Q: What does r2SCAN give for KTlRhF6 in P312?
A: The ΔE_hull is 66 meV per atom, the cohesive energy per atom is 3.65 eV atom⁻¹, the ρ_calc is 4.65 g/cm³ and the formation energy with SOC is -2.116 eV atom⁻¹.

Q: What does r²SCAN+rVV10 give for RbGa3I4 in Cmmm?
A: The ΔE_hull is 158 meV per atom, the cohesive energy per atom is 2.57 eV atom⁻¹, the ρ_calc is 4.37 g/cm³ and the formation energy with SOC is -0.587 eV atom⁻¹.

Q: What does r²SCAN+U give for CaCr2O4 in Cmcm?
A: The ΔE_hull is 53 meV per atom and the ρ_calc is 4.79 g/cm³.
In the lab, CaCr2O4 (phase not stated) shows a density of 4.8 g/cm³ (pycnometry).

Task: estimate the r2SCAN result for CsCdPO4 in P2_1.
Answer: ΔE_hull 0.0 meV per atom, cohesive energy per atom 4.56 eV atom⁻¹ and ρ_calc 4.57 g/cm³

Task: estimate the r2SCAN result for Rb3ReO5 in P3121.
Answer: ΔE_hull 0.0 meV per atom, cohesive energy per atom 4.63 eV atom⁻¹, ρ_calc 4.97 g/cm³ and formation energy with SOC -1.960 eV atom⁻¹

Task: estimate the r2SCAN result for PuFePH in P4/nmm.
Answer: ΔE_hull 0.0 meV per atom, cohesive energy per atom 4.22 eV atom⁻¹ and formation energy with SOC -0.811 eV atom⁻¹

Q: What does r²SCAN+rVV10 give for NaTlIn2I4 in P2/m?
A: The ΔE_hull is 51 meV per atom, the cohesive energy per atom is 2.58 eV atom⁻¹, the ρ_calc is 5.08 g/cm³ and the formation energy with SOC is -0.727 eV atom⁻¹.

Task: estimate the r2SCAN result for Ba6CmO8 in Fm-3m.
Answer: ΔE_hull 41 meV per atom, cohesive energy per atom 5.40 eV atom⁻¹, ρ_calc 6.15 g/cm³, net magnetisation 6 μB per formula unit and formation energy with SOC -2.835 eV atom⁻¹

Q: What does r2SCAN give for RbAg2PS4 in I-42m?
A: The ΔE_hull is 0.0 meV per atom, the cohesive energy per atom is 3.30 eV atom⁻¹ and the ρ_calc is 4.09 g/cm³.

Task: estimate the r2SCAN result for Ba2ZnB2S6 in C2/m.
Answer: ΔE_hull 91 meV per atom, cohesive energy per atom 4.53 eV atom⁻¹ and ρ_calc 3.71 g/cm³

Q: What does r²SCAN+rVV10 give for BaLaCuSe3 in Pnma?
A: The ΔE_hull is 0.0 meV per atom, the cohesive energy per atom is 5.00 eV atom⁻¹ and the ρ_calc is 6.08 g/cm³.

Q: What does r²SCAN+rVV10 give for Ba4RhAsBr2 in P2/m?
A: The ΔE_hull is 1 meV per atom, the cohesive energy per atom is 4.09 eV atom⁻¹ and the ρ_calc is 5.09 g/cm³.